DFT results

Q: What does DFT (r2SCAN) give for As2 Pd1 in Pnnm, no. 58?
A: The conventional cell volume (Z = 2) is 113.0 Å³.

Q: What does PBE+U give for La3 Li1 Mn1 O7 in P21/m, no. 11?
A: The conventional cell volume is 306.0 Å³ and the number of formula units Z is 2.

Q: What does DFT-PBE give for C1 Ge1 Sn2 in P-4m2, no. 115?
A: The conventional cell volume (Z = 1) is 89.95 Å³.

Task: estimate the DFT-PBEsol result for C5 Si2 Ti1 W2 in R3m, no. 160.
Answer: conventional cell volume (hexagonal axes) 352.6 Å³, number of atoms in the cell 30 and volume per atom 11.75 Å³